Computed values

## Na5Al3F14 in P4/mnc
DFT-r2SCAN results
hole mass (along c): 4.2 m_e

## ordered SrAgAs₀.₅P₀.₅ in P6̄m2
DFT-HSE06 results
calculated least direct gap: 0.60 eV
calculated band gap with spin-orbit coupling: 0.57 eV

## Ba₂TiSnO₆ in Fm3̄m
r²SCAN shifted to the HSE06 gap results
onset of direct absorption at 10 per μm: 4.89 eV
direct absorption at 589 nm: 0.00 per μm
efficiency of an ideal solar cell 0.5 μm thick by direct absorption: 0.0 %

## LiMg₆Zn₃Be₃ScS₁₄ in Pm
DFT-HSE06 results
calculated band gap: 2.98 eV

## SrMgRh in P4/nmm
DFT-r2SCAN results
remark: metallic, and in good metals electrons carry most of the heat
bulk over shear modulus: 1.93
longitudinal sound speed: 3.80 km/s
transverse sound speed: 2.10 km/s
mean sound speed: 2.34 km/s
Debye temperature: 242 K
minimum lattice thermal conductivity: 0.54 W/(m K)

## NaRuH2Cl8 in C2/m
r²SCAN+rVV10 results
energy above hull: 7 meV/atom
cohesive energy: 2.83 eV/atom
density: 2.54 g/cm³

## Si₂Se in Cmcm, hole carriers
r²SCAN + spin-orbit coupling results
remark: The undoped crystal's own electrons and holes change the coefficient by 10 μV/K or more up to 10¹⁹ per cm³ at 300 K, up to 10²⁰ at 600 K and up to 10²⁰ at 900 K, and the second set's often at heavier doping and lower temperature too. Those values, of which some even have their sign reversed, hang on the gap, and on giving electrons and holes the same relaxation time. r2SCAN usually makes a gap too narrow. HSE06 gives these bands a gap of 0.50 eV
highest power factor over relaxation time (300 K): 4.5 ×10¹⁰ W/(m K² s)
highest power factor over relaxation time (600 K): 11 ×10¹⁰ W/(m K² s)
highest power factor over relaxation time (900 K): 17 ×10¹⁰ W/(m K² s)

## AgCu₂SiF₈ in P1̄
r²SCAN+U results
nearest neighbours (Si–F): 1.69 Å
nearest neighbours (Cu–F): 1.96 Å
nearest neighbours (Ag–F): 2.29 Å

## Pb₂O₃ in R3̄, O vacancy defect
DFT-HSE06 results
transition level above valence band (+2/0): 1.02 eV
transition level below conduction band (+2/0): 1.26 eV
transition level above valence band (0/-2): 1.86 eV
transition level below conduction band (0/-2): 0.42 eV

## HgGeTe2 in R-3m
r²SCAN+rVV10 results
relative energy of the chalcopyrite form: 159 meV per atom

## P4/ncc Sr₃SiO₅(110) covered by I4/mcm V₅Si₃(101)
r²SCAN+rVV10 results
shortest distance across: 1.83 Å
interface dipole: 2.67 eV

## V₆IrGa in Pm3̄, 193Ir Mössbauer parameters
DFT-r2SCAN results
isomer shift against Ir metal (Ir): 2.48 mm/s
quadrupole splitting (Ir): 0.00 mm/s

## antiperovskite Co₃ZnN
DFT-r2SCAN results
bulk modulus: 218 GPa

## Cu₄ZrTe₄ in I4̄2m
r²SCAN+rVV10 results
gap slope with pressure: -31.5 meV/GPa
calculated gap slope with log volume: 1.88 eV
calculated least direct gap slope with log volume: 1.25 eV
hydrostatic bulk modulus: 59.6 GPa

## La₄AuGa in P2₁/m
DFT-r2SCAN results
states at the Fermi level per eV per atom of its element (La 5d): 1.04
states at the Fermi level per eV per atom of its element (La 4f): 0.11
states at the Fermi level per eV per atom of its element (Au 5d): 0.078
states at the Fermi level per eV per atom of its element (Ga 4s): 0.025
states at the Fermi level per eV per atom of its element (Ga 4p): 0.35

## I4̄2m Cu₂CdGeTe₄(103) covered by P6₃/mmc Hf(0001)
r²SCAN+rVV10 results
remark: this method failed a lab check: work of separation
work of separation: 2.57 J/m²

## HfMo2 in Fd-3m
PBEsol + spin-orbit coupling results
phonon-limited resistivity at 300 K: 12.0 μΩ cm

## Zr₂AgAl₂ in P4/mbm
DFT-r2SCAN results
permittivity at 633 nm (ε1): 2.7
permittivity at 633 nm (ε2): 24

## αII-VO(PO₄), H interstitial defect
r²SCAN+rVV10 with HSE06 band edges results
remark: further charges may be stable
unpaired electrons (charge +1): 0.00
unpaired electrons (charge 0): 1

## Ag₂MnS₃ in Cc
DFT-HSE06 results
calculated gap of one spin: 3.23 eV

## BaMgBi₃ in Pbcm
r²SCAN+rVV10 results
volume: 33.3 Å³/atom

## R3̄m Bi₂GeTe₄(0001) covered by Cm AlGa₃N₄(010) [wurtzite (11-20)]
r²SCAN+rVV10 results
work of separation: 0.44 J/m²
shortest distance across: 2.88 Å
interface dipole: 0.62 eV

## Ni₂NbBO₆ in Pnma, 300 K
r²SCAN+U results
frequency below which heat is carried in 100 nm grains (50%): 94 cm-1
frequency below which heat is carried in 100 nm grains (90%): 204 cm-1

## TlLuBeS₃ in Cmcm
DFT-r2SCAN results
volume: 23.0 Å³/atom